Simulation summary

Q: What does r2SCAN+rVV10 give for the (0 0 1) face of Bi2YO3Cl3 (P21/m)?
A: The surface ionization energy is 7.56 eV.

Q: What does DFT-LDA give for a freestanding sheet of PtSSe (bilayer, one layer rotated by 180°, Se directly above Se) (remark: doubtful)?
A: The ionization potential is 6.04 eV.